Within DD-RSH-CAM, lead phosphate (C2/c, no. 15) is found to have a calculated electronic band gap from the dielectric-dependent range-separated hybrid DD-RSH-CAM of 6.17 eV.